Calculated properties

Within r²SCAN+U, Cr$_{2}$P$_{3}$TeO$_{12}$ in Cc is found to have an electron effective mass for density of states calculations of 3.6 m_e, a N$_{c}$ at 300 K of 1.7e+20 cm^-3, a separation between the lowest conduction band and the next one of the same spin of 0.01 eV, an opposite-spin CB edge relative to the overall CB minimum of 0.06 eV, a hole effective mass m$_{p}$* of 14 m_e and a hole density-of-states effective mass of 10 m_e. Within r2SCAN, a self-trapped electron in Ba2Si in Pnma (remark: no self-trapped carrier was found) is found to have a polaron binding energy of 0.00 eV. Within r2SCAN, MnK$_{2}$F$_{5}$ in P4/mmm (remark: not the ground state; doubtful) is found to have an average electron effective mass of 3.11 m_e. Within r2SCAN, a neutral tungsten vacancy defect in WN in Pm-3m (W-rich) is found to have an unrelaxed formation energy E$_{f}$ of 5.03 eV and a change in total magnetic moment of 0.0 μB. Within r2SCAN, BiLaO$_{4}$ in C2/c (at 600 K) is found to have a frequency below which phonons contribute 50% of κ$_{L}$ of 56 cm⁻¹ and a frequency below which phonons contribute 90% of κ$_{L}$ of 262 cm⁻¹. FeCa$_{3}$N$_{3}$ in Cmcm was studied in r²SCAN shifted to the HSE06 gap, where its a-axis refractive index at 589 nm equals 2.34, its refractive index at 589 nm for light polarized along b equals 2.41 and its refractive index along the c axis at 589 nm equals 2.52. Within HSE06+SOC, CaMg2Bi2 in P-3m1 is found to have a Seebeck coefficient along a at zero doping and T = 300 K of -462 μV K⁻¹, a Seebeck coefficient along a at zero doping and T = 600 K of -272 μV K⁻¹, a Seebeck coefficient along a at zero doping and T = 900 K of -204 μV K⁻¹, a S$_{c}$ (undoped, 300 K) of 685 μV K⁻¹, a S$_{c}$ (undoped, 600 K) of 355 μV K⁻¹ and a S$_{c}$ (undoped, 900 K) of 245 μV K⁻¹. Within r2SCAN, AlB2-type MgB$_{2}$ (+1.5% uniaxial strain along [11-20]) is found to have a lowest ω$_{opt}$(Γ) (< 0 if imaginary) of 332.6 cm⁻¹.